Computed values

CCrGaTa (#187), neutral interstitial H atom, 32-atom cell, from the pure elements | MACE-MPA-0 (machine-learned potential) | ΔEf: 0.04 eV